Calculated properties

When Hf₂NbCu in P4/mmm is calculated with r2SCAN meta-GGA, the CIELAB lightness L* is 78, the CIE 1976 a* coordinate is 0.00, the CIELAB b* is 5 and the chroma in the CIE L*a*b* colour space is 5.
We ran r2SCAN meta-GGA on Ba₂Zr₂O₅ in P4/mmm and found that its CIELAB lightness L* is 40, its CIE 1976 a* coordinate is 8, its CIELAB b* is -4 and its chroma in the CIE L*a*b* colour space is 9.
We ran r2SCAN meta-GGA on ZrMnPt₆ in P4/mmm and found that its CIELAB lightness L* is 82, its CIE 1976 a* coordinate is 1, its CIELAB b* is -1 and its chroma in the CIE L*a*b* colour space is 2.
When Sr₃Rh₇B₂ in R-3m is calculated with r2SCAN meta-GGA, the CIELAB lightness L* is 81, the CIE 1976 a* coordinate is 1, the CIELAB b* is 13 and the chroma in the CIE L*a*b* colour space is 13.
We ran r2SCAN meta-GGA on IrPt2Au in R-3m and found that its CIELAB lightness L* is 88, its CIE 1976 a* coordinate is 0.00, its CIELAB b* is 4 and its chroma in the CIE L*a*b* colour space is 4.
We ran r2SCAN meta-GGA on HfZr₂NiAu₂Al₃ in Amm2 and found that its CIELAB lightness L* is 78, its CIE 1976 a* coordinate is 1, its CIELAB b* is 2 and its chroma in the CIE L*a*b* colour space is 3.
We ran r2SCAN meta-GGA on Ca₈IrPd₂ in C2/m and found that its CIELAB lightness L* is 77, its CIE 1976 a* coordinate is 1, its CIELAB b* is 7 and its chroma in the CIE L*a*b* colour space is 7.
We ran r2SCAN meta-GGA on CaYMgIn in F-43m and found that its CIELAB lightness L* is 79, its CIE 1976 a* coordinate is 3, its CIELAB b* is -2 and its chroma in the CIE L*a*b* colour space is 4.
When ReGe2 in C2/m is calculated with r2SCAN meta-GGA, the CIELAB lightness L* is 70, the CIE 1976 a* coordinate is 2, the CIELAB b* is -3 and the chroma in the CIE L*a*b* colour space is 4.
We ran r2SCAN+rVV10 on Sr₄GaAs₄ in P4₂/nmc and found that its CIELAB lightness L* is 58, its CIE 1976 a* coordinate is -2, its CIELAB b* is -4 and its chroma in the CIE L*a*b* colour space is 5.
We ran r2SCAN+rVV10 on Y₄InTe₂Se in P2/m and found that its CIELAB lightness L* is 66, its CIE 1976 a* coordinate is -1, its CIELAB b* is 6 and its chroma in the CIE L*a*b* colour space is 6.
We ran r2SCAN+rVV10 on AgNiTe₄ in P2/m and found that its CIELAB lightness L* is 87, its CIE 1976 a* coordinate is 1, its CIELAB b* is 4 and its chroma in the CIE L*a*b* colour space is 4.
When LaYSi in P4/nmm is calculated with r2SCAN meta-GGA, the CIELAB lightness L* is 76, the CIE 1976 a* coordinate is -4, the CIELAB b* is 6 and the chroma in the CIE L*a*b* colour space is 7.
We ran r2SCAN meta-GGA on Fe₃Ni in P2/m and found that its CIELAB lightness L* is 80, its CIE 1976 a* coordinate is 2, its CIELAB b* is 2 and its chroma in the CIE L*a*b* colour space is 3.
When FeNi₂Cu in P4/mmm is calculated with r2SCAN meta-GGA, the CIELAB lightness L* is 84, the CIE 1976 a* coordinate is -3, the CIELAB b* is 1 and the chroma in the CIE L*a*b* colour space is 3.
We ran r2SCAN meta-GGA on Ta₂VRu in P4/mmm and found that its CIELAB lightness L* is 82, its CIE 1976 a* coordinate is -2, its CIELAB b* is 3 and its chroma in the CIE L*a*b* colour space is 3.
When Cu₂Au₂Ga in C2/c is calculated with r2SCAN meta-GGA, the CIELAB lightness L* is 87, the CIE 1976 a* coordinate is 3, the CIELAB b* is 12 and the chroma in the CIE L*a*b* colour space is 12.
We ran r2SCAN meta-GGA on Sc₅TiPd₆ in Immm and found that its CIELAB lightness L* is 69, its CIE 1976 a* coordinate is 17, its CIELAB b* is 19 and its chroma in the CIE L*a*b* colour space is 26.
We ran r2SCAN+U on BaNdMn₂O₅ in P4/mmm and found that its CIELAB lightness L* is 39, its CIE 1976 a* coordinate is -2, its CIELAB b* is -9 and its chroma in the CIE L*a*b* colour space is 9.
We ran r2SCAN meta-GGA on TiCo2 in P63/mmc and found that its CIELAB lightness L* is 80, its CIE 1976 a* coordinate is 1, its CIELAB b* is -1 and its chroma in the CIE L*a*b* colour space is 1.
We ran r2SCAN meta-GGA on TiIrGa₅ in P4/mmm and found that its CIELAB lightness L* is 77, its CIE 1976 a* coordinate is -2, its CIELAB b* is 3 and its chroma in the CIE L*a*b* colour space is 4.
We ran r2SCAN meta-GGA on Y₂Cu₄ZnGe₃ in P-4m2 and found that its CIELAB lightness L* is 73, its CIE 1976 a* coordinate is 0.00, its CIELAB b* is 0.00 and its chroma in the CIE L*a*b* colour space is 0.00.
We ran r2SCAN meta-GGA on BaAg₂Al₄ in Cmmm and found that its CIELAB lightness L* is 86, its CIE 1976 a* coordinate is 0.00, its CIELAB b* is 0.00 and its chroma in the CIE L*a*b* colour space is 0.00.
When NiPt₄Au in P4/mmm is calculated with r2SCAN meta-GGA, the CIELAB lightness L* is 86, the CIE 1976 a* coordinate is 2, the CIELAB b* is 5 and the chroma in the CIE L*a*b* colour space is 5.